Computed values

Compound, Symmetry, Case, experiment, Functional, Remark, Theoretical band gap [eV]
GdYMn2Fe2Si4, "C222, orthorhombic", -, -, PBEsol+DMFT, 4f levels left out, 0.00
14H-silicon carbide, -, -, "SiC (6H, P63mc): band gap = 2.9 eV", GW (G0W0@r2SCAN), -, 3.04
PdPt6In, "P4/mmm, tetragonal", -, -, r2SCAN meta-GGA, -, 0.00
Bi2RuNiO6, "P4/mmm, tetragonal", -, -, PBEsol+DMFT, -, 0.00
PtAgBi2, P-3m1, -, -, r2SCAN+rVV10, -, 0.00
CaZrWN4, "Pnma, orthorhombic", -, -, r2SCAN meta-GGA, -, 2.18
La(BH4)3, "Fm-3c, cubic", -, -, r2SCAN meta-GGA, -, 5.31
Ca7Hf(BO3)6, "R-3, rhombohedral", -, -, HSE06 hybrid DFT, -, 6.31
CsLaCdS3, "Cmcm, orthorhombic", -, -, HSE06 hybrid DFT, -, 3.64
CsLiSnTe2, "C2/m, monoclinic", -, -, r2SCAN+rVV10, -, 1.22
YNiSb, "F-43m, cubic", on the r2SCAN structure, -, PBEsol with ACBN0's U's, with no U on a p shell, 0.00
ordered Zn0.5Hg0.5Se, "P2_1/m, monoclinic", on the lattice of ZnHgS2, -, B3LYP, -, 1.42
Sr2Ag3Al4Sn, "P-4m2, tetragonal", -, -, r2SCAN meta-GGA, -, 0.00
Rb3LaBr6, "P2_1/c, monoclinic", -, -, HSE06 hybrid DFT, -, 5.83
Li3Ag2Al5S10, "Pc, monoclinic", -, -, r2SCANh, -, 4.23
tetragonal BaPbO3, I4/mcm, -, -, HSE06 hybrid DFT, -, 0.34